First-principles data

formula; space group; functional; spin splitting of the valence band [meV]; coefficient α of the SOC-induced valence-band spin splitting [eV Å]; spin splitting ΔCB [meV]; linear spin-splitting coefficient of the conduction band [eV Å]
K6AuCl5; C2/m; r²SCAN + SOC; 0.00; 0.00; 0.00; 0.00